Simulation summary

When Al6P5As (space group C222, no. 21) (1 GPa) is calculated with r2SCAN, the maximum first-shell P–neighbour separation r_max is 2.370 Å and the relative volume variation is -1.098 %.